{"compound": "Zr3TaS8", "space_group": "R-3m, #166", "method": "r2SCAN+rVV10", "ρλ product along the least favorable axis [×10⁻¹⁶ Ω m²]": 70.4}
{"compound": "Y6AuTe3Se2", "space_group": "C2/m", "method": "r2SCAN+rVV10", "ρλ product along the least favorable axis [×10⁻¹⁶ Ω m²]": 42.3}
{"compound": "La3PdGa3", "space_group": "C2/m, #12", "method": "r2SCAN", "ρλ product along the least favorable axis [×10⁻¹⁶ Ω m²]": 57.1}
{"compound": "La2Cu3AuAs4", "space_group": "P-4m2, #115", "method": "r2SCAN", "ρλ product along the least favorable axis [×10⁻¹⁶ Ω m²]": 213}
{"compound": "Hf6MnAl2", "space_group": "P-62m, #189", "method": "r2SCAN", "ρλ product along the least favorable axis [×10⁻¹⁶ Ω m²]": 28.9}
{"compound": "Ti4RuIr3", "space_group": "Fmmm, #69", "method": "r2SCAN", "ρλ product along the least favorable axis [×10⁻¹⁶ Ω m²]": 11.8}
{"compound": "LaTaGe3", "space_group": "P6_3/mmc, #194", "method": "r2SCAN", "ρλ product along the least favorable axis [×10⁻¹⁶ Ω m²]": 23.6}
{"compound": "La2Au4Ge3Sb", "space_group": "P-4m2, #115", "method": "r2SCAN", "ρλ product along the least favorable axis [×10⁻¹⁶ Ω m²]": 33.5}
{"compound": "CaScNi2Ge2", "space_group": "P-3m1, #164", "method": "r2SCAN", "ρλ product along the least favorable axis [×10⁻¹⁶ Ω m²]": 27.1}
{"compound": "ordered W0.5Mo0.5", "space_group": "Imma, #74", "method": "r2SCAN", "ρλ product along the least favorable axis [×10⁻¹⁶ Ω m²]": 8.12}
{"compound": "Pt7InSn2Bi2", "space_group": "I4/mmm, #139", "method": "r2SCAN", "ρλ product along the least favorable axis [×10⁻¹⁶ Ω m²]": 28.9}
{"compound": "Au7InGe2", "space_group": "I4/mmm, #139", "method": "r2SCAN", "ρλ product along the least favorable axis [×10⁻¹⁶ Ω m²]": 11.4}
{"compound": "Mg3InSn", "space_group": "P2_1/m, #11", "method": "r2SCAN", "ρλ product along the least favorable axis [×10⁻¹⁶ Ω m²]": 20.4}
{"compound": "Mg5Si3", "space_group": "I4/mcm, #140", "method": "r2SCAN", "ρλ product along the least favorable axis [×10⁻¹⁶ Ω m²]": 44.2}
{"compound": "SrScZn2Ga2", "space_group": "P-3m1, #164", "method": "r2SCAN", "ρλ product along the least favorable axis [×10⁻¹⁶ Ω m²]": 28.8}
{"compound": "ordered Mg0.5Zn4.5Cu", "space_group": "P6/mmm, #191", "method": "r2SCAN", "ρλ product along the least favorable axis [×10⁻¹⁶ Ω m²]": 10.5}
{"compound": "SrMgPtGa2", "space_group": "Imm2, #44", "method": "r2SCAN", "ρλ product along the least favorable axis [×10⁻¹⁶ Ω m²]": 14.5}
{"compound": "CuAuSn3", "space_group": "P-1", "method": "r2SCAN", "ρλ product along the least favorable axis [×10⁻¹⁶ Ω m²]": 13.4}
{"compound": "MgFe2P2", "space_group": "I4/mmm, #139", "method": "r2SCAN", "ρλ product along the least favorable axis [×10⁻¹⁶ Ω m²]": 48.4}
{"compound": "Tm2Fe2Si2C", "space_group": "C2/m, #12", "method": "r2SCAN", "ρλ product along the least favorable axis [×10⁻¹⁶ Ω m²]": 65.3}
{"compound": "Zr3Ni6As5", "space_group": "Pmmn, #59", "method": "r2SCAN", "ρλ product along the least favorable axis [×10⁻¹⁶ Ω m²]": 34.2}
{"compound": "Y2MgCu2", "space_group": "Cmmm", "method": "r2SCAN", "ρλ product along the least favorable axis [×10⁻¹⁶ Ω m²]": 34.4}
{"compound": "HfPtZn2", "space_group": "Cmcm, #63", "method": "r2SCAN", "ρλ product along the least favorable axis [×10⁻¹⁶ Ω m²]": 25.4}
{"compound": "Sr4AgAuN", "space_group": "Cmcm, #63", "method": "r2SCAN", "ρλ product along the least favorable axis [×10⁻¹⁶ Ω m²]": 36.1}
{"compound": "Sc2HfZrO", "space_group": "P4/mmm, #123", "method": "r2SCAN", "ρλ product along the least favorable axis [×10⁻¹⁶ Ω m²]": 22.4}
{"compound": "HfTi3C2S2", "space_group": "P3m1, #156", "method": "r2SCAN", "ρλ product along the least favorable axis [×10⁻¹⁶ Ω m²]": 48.5}
{"compound": "Sc3Ru3Ge2P", "space_group": "P-62m, #189", "method": "r2SCAN", "ρλ product along the least favorable axis [×10⁻¹⁶ Ω m²]": 274}
{"compound": "YMgAl", "space_group": "P6_3/mmc, #194", "method": "r2SCAN", "ρλ product along the least favorable axis [×10⁻¹⁶ Ω m²]": 37.1}
{"compound": "La8PdZn2", "space_group": "C2/m, #12", "method": "r2SCAN", "ρλ product along the least favorable axis [×10⁻¹⁶ Ω m²]": 31.7}
{"compound": "TaS2", "space_group": "P63/mmc", "method": "r2SCAN+rVV10", "ρλ product along the least favorable axis [×10⁻¹⁶ Ω m²]": 240, "degree of spin polarization of the current [%]": 15}
{"compound": "La2NiCu3Si4", "space_group": "P-4m2, #115", "method": "r2SCAN", "ρλ product along the least favorable axis [×10⁻¹⁶ Ω m²]": 13.9}
{"compound": "Sr2GeSbTe5", "space_group": "Cmc21", "method": "r2SCAN+rVV10", "ρλ product along the least favorable axis [×10⁻¹⁶ Ω m²]": 611}